Computed values

HSE run on Zr3O (No. 167) finished: conventional cell volume (hexagonal axes) = 428.0 Å³, number of atoms in the cell = 24
r²SCAN run on Fe2Co3Ge (P-3m1) finished: unit cell volume = 69.60 Å³, number of atoms in the cell = 6
r2SCAN+rVV10 run on Ca4(CN2)N2 (Pnma) finished: unit cell volume (36 atoms) = 554.8 Å³
SevenNet-0 (machine-learned potential) run on CaBi2ZrO6 (No. 146) finished: unit cell volume (hexagonal axes, 30 atoms) = 465.2 Å³, volume per atom = 15.51 Å³
MACE-MPA-0 (machine-learned potential) run on InGaO3 (No. 148) finished: unit cell volume (hexagonal axes) = 346.2 Å³, number of formula units Z = 6
r2SCAN+D3(BJ) run on AlSH (No. 1) (remark: doubtful) finished: conventional cell volume = 113.7 Å³, number of formula units Z = 2
r²SCAN run on SrV3Si2 (P2/m) finished: unit-cell volume (36 atoms) = 656.3 Å³, volume per atom = 18.23 Å³
GGA-PBEsol run on Ti6SnPb (No. 38) finished: unit-cell volume (16 atoms) = 282.0 Å³
GGA-PBEsol run on CaAg2Te2 (No. 164) finished: cell volume V = 131.4 Å³, number of formula units Z = 1
r2SCAN+U+rVV10 run on NiMn12Cl21F5 (No. 1) finished: volume of the unit cell = 844.7 Å³, number of formula units Z = 1
r²SCAN run on Heusler Pd2TiSn finished: unit-cell volume = 264.3 Å³, number of atoms in the cell = 16
r²SCAN run on NdNiRuP2 (P4/nmm) finished: unit cell volume = 155.6 Å³, number of formula units Z = 2, volume per atom = 15.56 Å³
r²SCAN run on NaGa4 (No. 139) finished: cell volume V = 195.4 Å³, number of formula units Z = 2
PET-MAD-S 1.6 (machine-learned potential) run on TaMoCN (No. 160) finished: cell volume V (hexagonal axes) = 129.3 Å³, number of formula units Z = 3
GGA-PBEsol run on Sc8Ag4ZnCd3 (No. 42) finished: conventional cell volume (64 atoms) = 1273 Å³
r²SCAN run on Cs2ZnTiS4 (No. 70) finished: unit cell volume (64 atoms) = 2008 Å³
PET-MAD-S 1.6+D3(BJ) (machine-learned potential) run on InAlSb2 (No. 160) finished: cell volume V (hexagonal axes) = 379.4 Å³, number of formula units Z = 3, volume per atom = 31.62 Å³
r²SCAN run on Hf3Nb2B6 (No. 65) finished: unit cell volume (22 atoms) = 253.2 Å³
GGA-PBEsol run on Mg3Zn5O8 (No. 156) finished: conventional cell volume (16 atoms) = 189.8 Å³
SevenNet-l3i5 (machine-learned potential) run on TiNbO4 (No. 65) finished: unit cell volume (12 atoms) = 137.8 Å³
rVV10 run on ScBr2I (No. 12) finished: unit cell volume = 530.7 Å³, number of formula units Z = 4
r2SCAN+rVV10 run on Ag2CdSiTe2Se2 (C2) finished: volume of the conventional unit cell = 450.1 Å³, number of formula units Z = 2, volume per atom = 28.13 Å³
r²SCAN run on Ag2PbSeI2 (R3m) finished: unit cell volume (hexagonal axes, 36 atoms) = 1174 Å³, volume per atom = 32.61 Å³
r²SCAN run on FeCo7 (No. 225) finished: unit cell volume = 350.7 Å³, number of formula units Z = 4